Simulation summary

According to LDA, CrIr7 (Fm-3m) has a volume of the conventional unit cell of 433.0 Å³ and a number of atoms in the cell of 32.